DFT (LDA) predicts that ordered ZnSiAs1.5Sb0.5 (C2, no. 5) has a unit cell volume (16 atoms) of 358.3 Å³.